Calculated properties

PbBiMnO4 (P-421c) | r²SCAN+U | cell volume V (Z = 8) 903.8 Å³